Simulation summary

Within DFT-LDA, trigonal SnO₂ (space group P3₂21) is found to have a cell volume (Z = 3) of 132.0 Å³.

Within r²SCAN+rVV10, orthorhombic CsSnCl₃ (space group Pna2₁) is found to have a unit cell volume (Z = 4) of 671.2 Å³.

Within PET-OMat-S (machine-learned potential), monoclinic Sc₃SnS₂ (space group C2/m) is found to have a cell volume V of 239.8 Å³ and a number of atoms in the cell of 12.

tetragonal NaSr₄SnSe₂S₂ (space group P-42m) was studied in r²SCAN, where its unit cell volume equals 1176 Å³ and its number of formula units Z equals 4.

cubic Cu₂ZnMn₃O₈ (space group P4₃32) was studied in r²SCAN+rVV10, where its unit-cell volume equals 560.6 Å³ and its number of atoms in the cell equals 56.

Within PET-OMat-S (machine-learned potential), tetragonal Sr₄InBi (space group P4mm) is found to have a cell volume (6 atoms) of 248.0 Å³ and a volume per atom of 41.33 Å³.

Within MACE-MPA-0 (machine-learned potential), trigonal Rh₅Co₇ (space group P3m1) is found to have a unit cell volume of 151.3 Å³, a number of atoms in the cell of 12 and a volume per atom of 12.61 Å³.

Within GGA-PBEsol, C40 VSi2 (space group P6222) is found to have a unit cell volume of 112.0 Å³, a number of formula units Z of 3 and a volume per atom of 12.44 Å³.